| Crystal | Space group | System | Method | Volume change [%] |
|---|---|---|---|---|
| anti-CdI2-type Ta2C | - | under an applied pressure of 3 GPa | DFT (PBEsol) | -1.067 |
| CdI2-type PdTe2 | - | under an applied pressure of 8 GPa | r2SCAN meta-GGA | -10.01 |
| trigonal ordered ZnS0.5Te0.5 | #156 | under an applied pressure of 0.5 GPa | DFT (PBEsol) | -0.820 |
| L10 CuAu | #123 | under an applied pressure of 9 GPa | DFT (PBEsol) | -4.536 |
| B11 CuTi | - | under an applied pressure of 1.5 GPa | DFT (PBEsol) | -0.993 |
| HfSiC2 | R3m | at 9 GPa | DFT (PBE) | -4.949 |
| tetragonal AgInV2O6 (silver indium vanadium oxide) | #123 | under an applied pressure of 16 GPa | DFT (PBEsol) | -6.448 |
| tetragonal CaC2 | - | under an applied pressure of 15 GPa | r2SCAN meta-GGA | -16.12 |
| LaAlGe | I41md | at 1.5 GPa | DFT (PBEsol) | -1.829 |